Computed values

We ran DFT-r2SCAN on KBa2CrMo2O9 (space group P-3m1) and found that its volume of the unit cell is 188.2 Å³, its number of formula units Z is 1 and its volume per atom is 12.55 Å³.

When InB2Sb3 (space group Imm2) is calculated with DFT-PBE, the volume of the unit cell (12 atoms) is 275.7 Å³.

When Rh2LaBaGe2 (space group P4mm) is calculated with BEEF-vdW, the unit cell volume is 146.3 Å³ and the number of atoms in the cell is 6.

When B2 GaRu is calculated with DFT-r2SCAN, the cell volume V (2 atoms) is 26.95 Å³ and the volume per atom is 13.47 Å³.

When CuAgCo2 (space group Cm) is calculated with DFT-PBEsol, the unit cell volume is 98.97 Å³ and the number of formula units Z is 2.

We ran rVV10 on SnInPBr (space group R3m) and found that its unit cell volume (hexagonal axes) is 335.8 Å³, its number of formula units Z is 3 and its volume per atom is 27.98 Å³.

When RbCsSbF5 (space group Amm2) is calculated with DFT-PBEsol, the unit cell volume is 651.1 Å³ and the number of formula units Z is 4.

We ran r²SCAN+rVV10 on β-PbO2 (space group P4_2/mnm) and found that its cell volume is 83.72 Å³ and its number of formula units Z is 2.

We ran HSE06+D3 on Mg4As2Te (space group R-3m) and found that its unit cell volume (hexagonal axes, Z = 3) is 447.5 Å³.

We ran DFT-HSE06 on Hg4Zn2Se3S3 (space group P1) and found that its unit-cell volume is 304.4 Å³ and its number of atoms in the cell is 12.

We ran r²SCAN+rVV10 on CrSiSe3 (space group R-3) and found that its volume of the unit cell (hexagonal axes) is 660.3 Å³ and its number of atoms in the cell is 30.

We ran DFT-r2SCAN on Cr2IrN (space group P-3m1) and found that its unit cell volume is 43.92 Å³, its number of atoms in the cell is 4 and its volume per atom is 10.98 Å³.

When Zn2SnBe2Se5 (space group Imm2) is calculated with PET-OMat-S+D3(BJ) (machine-learned potential), the unit cell volume (20 atoms) is 433.9 Å³.

When Zr9ScO20 (space group P1) is calculated with DFT-r2SCAN, the cell volume V (30 atoms) is 339.0 Å³ and the volume per atom is 11.30 Å³.

We ran r²SCAN+rVV10 on Cs2MnAlC6N6 (space group Fm-3m) and found that its conventional cell volume is 1012 Å³ and its number of atoms in the cell is 64.

When GeSiN2O (space group Cc) is calculated with SevenNet-l3i5 (machine-learned potential), the volume of the unit cell (Z = 4) is 262.4 Å³.

When NaAgClBr (space group R3m) is calculated with PET-OMat-S (machine-learned potential), the unit cell volume (hexagonal axes) is 293.3 Å³ and the number of formula units Z is 3.

We ran DFT-r2SCAN on CrLaOTe (space group P4/nmm) and found that its cell volume (8 atoms) is 172.0 Å³.

When AlTi2HfB (space group P4/mmm) is calculated with HSEsol, the unit cell volume (Z = 1) is 80.55 Å³.

When Sr2FeUO6 (space group P21/c) is calculated with r²SCAN+U, the unit cell volume (20 atoms) is 281.0 Å³ and the volume per atom is 14.05 Å³.

When Zn2TeI2 (space group I-4m2) is calculated with r²SCAN+rVV10, the unit cell volume (10 atoms) is 330.4 Å³.

When InTe (space group R3m) is calculated with PBE+D3(BJ), the unit cell volume (hexagonal axes, Z = 6) is 417.0 Å³.

We ran DFT-r2SCAN on V2CrAl3O12 (space group C2/m) and found that its unit-cell volume is 758.9 Å³ and its number of formula units Z is 4.

When SrCuH3 (space group Pm-3m) is calculated with PET-OMat-S (machine-learned potential), the conventional cell volume is 53.27 Å³, the number of formula units Z is 1 and the volume per atom is 10.65 Å³.